Calculated properties

CsCl-type CdGd (space group Pm-3m, no. 221), (1 1 0) slab by r²SCAN (remark: on (110), with the saddle 0.42 eV below the gas) => barrier to splitting gaseous H2O in r2SCAN 0.00 eV